compound & space group & system & functional & remark & result \\
\hline
CaThIBr5 & P1 & - & r2SCAN+D3(BJ) & - & calculated band gap 3.78 eV \\
SrMg2Au & Cmcm & - & r²SCAN & - & Mg NQCC (absolute value) 4.95 MHz; highest zero-field quadrupole resonance frequency of the Mg nuclei 1.35 MHz \\
Rh2AuBi2 & No. 127 & - & r²SCAN & - & reflectance dip wavelength 520 nm; dip reflectivity R_dip 50 % \\
PdNi2SnIn6 & Pm & - & r²SCAN & - & volumetric mass density 8.105 g/cm3; mean NN distance 2.638 Å; a 6.462 Å; unit-cell edge length b 4.000 Å; c-axis lattice parameter 8.260 Å; angle between the a and c axes of the conventional cell 98.23 degrees \\
ZnP2 & P63/mmc & - & BEEF-vdW & doubtful & DOS within ~0.2 eV of EF 0.380 states/eV per atom \\
Ni3Fe4(PO4)6 & P-1 & - & HSE & - & calculated smallest direct gap 3.51 eV \\
CsClO4 (cesium perchlorate) & No. 62 & - & r²SCAN & - & electron band mass 0.56 m_0 \\
CaPtInGa & No. 12 & - & r²SCAN & - & shear modulus of elasticity 33.9 GPa; Young's modulus 88.1 GPa; lateral contraction ratio ν 0.30; volumetric mass density 8.34 g/cm3; bulk modulus (K) 68.7 GPa; AU 1.0 \\
LaMg5Ni2 & No. 71 & - & r²SCAN & - & shear modulus of elasticity 22.1 GPa; Young's modulus 58.3 GPa; lateral contraction ratio ν 0.32; volumetric mass density 3.79 g/cm3; bulk modulus (K) 53.9 GPa; AU 1.2 \\
In6P3BiSb2 & No. 156 & - & DFT-LDA & - & formation enthalpy -0.06 eV/atom \\
Ho8Bi3O8Te & No. 12 & - & r²SCAN & - & volumetric mass density 9.36 g/cm3; energy relative to the most stable decomposition products 12 meV/atom; DOS(EF) 0.08 per eV per atom \\
YAlSbAsO8 & No. 119 & - & AM05 & - & mean atomic volume 12.4 Å^3/atom \\
La4MnOS6 & No. 186 & - & r²SCAN & - & energy above hull (E_hull) 15 meV/atom; cohesive energy of the solid 5.77 eV/atom; volumetric mass density 5.06 g/cm3 \\
C16H14FeN5O3S & No. 2 & - & r2SCAN+rVV10 & - & magnetization M 0.00 Bohr magnetons per atom \\
orthorhombic antiperovskite Sr3SiO(100)/cubic germanium(110) junction & - & - & r2SCAN+rVV10 & - & work per unit area to separate the interface into two free surfaces 1.79 J/m²; shortest nearest-neighbor distance across the interface 2.30 Å; interfacial dipole energy -2.57 eV \\
Cs2HfBr4Cl2 & No. 12 & - & r2SCAN+rVV10 & - & effective mass of holes in the b direction 1.0 m_0; effective hole mass along the crystallographic c axis 4.6 m_0 \\
Y6Ge2As3Te & No. 12 & - & r2SCAN+rVV10 & - & occupation n_4d per Y atom 2.0; occupation n_4s per Ge atom 1.4; Ge 4s-band center vs. EF (occupied states) -7.60 eV; occupation n_4p per Ge atom 3.2; Ge 4p-band center vs. EF (occupied states) -1.11 eV; occupation n_4s per As atom 1.5 \\
cubic boron phosphide (110)/cubic lanthanum oxide (110) junction & - & - & r2SCAN+rVV10 & - & work per unit area to separate the interface into two free surfaces 0.837 J/m²; shortest nearest-neighbor distance across the interface 1.39 Å; interfacial dipole energy 2.07 eV \\
KSm(SO4)2·H2O & No. 14 & - & r²SCAN & - & average QTAIM atomic volume of K 20.1 Å^3; average QTAIM atomic volume of Sm 14.7 Å^3; average QTAIM atomic volume of H 2.2 Å^3; average QTAIM atomic volume of S 3.4 Å^3; average QTAIM atomic volume of O 15.6 Å^3 \\
LiZn2GaSe4 & No. 121 & - & r²SCAN & - & magnetization M 0.00 Bohr magnetons per atom \\
Ni2CrWO8 & No. 51 & - & r2SCAN with the gap of HSE06, with independent particles & - & imaginary refractive index k of the film at 193 nm 1.06; refractive index n of the film at 193 nm 2.22 \\
Cd3ZnTe4 & I-42m & - & r2SCAN + spin-orbit coupling & - & Seebeck coefficient along a at zero doping and T = 600 K -618 uV/K; Seebeck coefficient along a at zero doping and T = 900 K -403 uV/K; Sc (undoped, 600 K) -604 uV/K; Sc (undoped, 900 K) -393 uV/K \\
Ti2Al3 & No. 83 & - & LAK & - & mean atomic volume 16.2 Å^3/atom \\
Sc2FeIr5B2 & P4/mbm & C substituting for B, 1 in 8 & r²SCAN & - & DOS within ~0.4 eV of EF 0.273 states/eV per atom; spin polarisation in the vicinity of the Fermi level 0.79 %; net spin magnetic moment per cell 18.3 μ_B; maximum atom-resolved spin moment 3.413 μ_B \\